According to r²SCAN+D4, Y₂CI₂ (R-3m, #166) has a calculated direct gap E_g^dir of 1.16 eV.
According to r²SCAN, Ba₂HfO₄ (I4/mmm, #139) has an ε_elec from r2SCAN of 4.07.
According to r²SCAN+rVV10, CsNa₂BP₂ (R-3m, #166) has a formation energy per atom of -0.49 eV per atom.
At the GFN1-xTB (tight binding) level, In₂GaN₃ (P-3m1, #164) (+3% biaxial strain in the (0001) plane) shows an E(ε) − E(0) of 13.97 meV/atom and a mean in-plane stress σ_∥ (positive = tensile) of 5.427 GPa.
According to PBEsol with the coupling to phonons, Hf2BeZnB (Amm2) has a γ of 4.98 mJ/(mol K²).
According to phonons alone in r²SCAN, at 300 K, CuRh2Se4 (Fd-3m) has an electron MFP at 300 K from r²SCAN of 1.5 nm.
According to r²SCAN, from the Fermi surface, SbTe2 (P-3m1) has a mean intraband plasma frequency of 7.49 eV.
According to VASP (PBEsol with hybrid band edges), a crystal of WS₂ with arsenic doping of 10^17.1 per cm³, thermally annealed at 425 °C following 600 °C growth at anion share 0.3 under hydrogen at 10^−3.5 bar (remark: hydrogen from H2 or its compound with the anion, whichever gives it the lower chemical potential) has a log₁₀ of the hole density in cm⁻³ of 16.31 and a supersaturation Δμ of 0.00498 eV.